compound, symmetry, system, method, remark, result
ZnCd5S2Te4, Cm, "biaxially strained by +3% in the (001) plane, cell otherwise fixed", PBEsol, doubtful: two programs disagree under PBEsol, elastic strain energy 15.89 meV atom⁻¹
Li2O (lithia), P42/mnm, "biaxially strained by +3% in the (001) plane, cell otherwise fixed", rigid-ion Morse (force field), -, elastic strain energy 8.784 meV atom⁻¹; direction-averaged in-plane stress σ_ip (positive for tension) 4.387 GPa
Cd4HgS4Te, Cm, "+1.6% biaxial strain in the (001) plane, other dimensions held", PBEsol, doubtful: two programs disagree under PBEsol, elastic strain energy 4.437 meV atom⁻¹
Hg5Cu4Mn, P4/mmm, +1.2% (001) biaxial strain, PBEsol, doubtful, elastic strain energy 0.755 meV atom⁻¹
SnCuU, P63/mmc, +2% (0001) biaxial strain, CHGNet 0.3.0 (machine-learned potential), -, elastic strain energy 1.589 meV atom⁻¹; direction-averaged in-plane stress σ_ip (positive for tension) 1.097 GPa
monoclinic Cu2SiS3, -, +3% (001) biaxial strain, PET-OMat-S+D3(BJ) (machine-learned potential), -, elastic strain energy 15.48 meV atom⁻¹; direction-averaged in-plane stress σ_ip (positive for tension) 4.743 GPa
Mg3SnSi2O8, C2/m, "+2% biaxial strain in the (100) plane, other dimensions held", SevenNet-0 (machine-learned potential), -, elastic strain energy 7.238 meV atom⁻¹; direction-averaged in-plane stress σ_ip (positive for tension) 4.428 GPa
wolframite-type nickel(II) tungstate, -, -1% (001) biaxial strain, SevenNet-0 (machine-learned potential), not the ground state, elastic strain energy 1.478 meV atom⁻¹; direction-averaged in-plane stress σ_ip (positive for tension) -2.115 GPa